We ran GGA-PBEsol on Mn2C (Pnnm, No. 58) and found that its magnetic moment is 0.00 μB per formula unit.
We ran r2SCAN meta-GGA on CsNa4AuSn4 (I-4, No. 82) and found that its total spin moment is 0.00 μB per formula unit.